Crystal & Space group & Case & Theory & Theoretical band gap [eV] & measured \\
\hline
Al8CuY23O48 & Pm & - & HSE06 & 2.5 & - \\
ZnAg2IrSc4 & R-3m & - & HSE06 & 0.0 & - \\
CoLa8BaSi6O26 & P1 & - & HSE06 & 5.1 & - \\
HfKSe2F & P21/m & - & HSE06 & 2.1 & - \\
NbS2IBr & P-1 & - & DD-PBE0 & 2.5 & - \\
Al2GaIn2N5 & I-4m2 & - & HSE06 & 2.2 & - \\
Ga2GeTe & I-42d & +3% biaxial strain in the (001) plane & CAM-B3LYP & 2.7 & - \\
Rh2Ca3H12 & P-3m1 & - & r²SCAN & 3.2 & - \\
Hg3Cs2S4 & Ibam & - & r²SCAN+rVV10 & 2.3 & band gap 2.81 eV (direct) \\
PaLiI4 & C2/m & - & HSE06 & 0.8 & - \\
Br & Cmce & - & DD-PBE0 & 2.4 & - \\
Mg2NaRbAs2 & P4mm & - & r²SCAN & 1.3 & - \\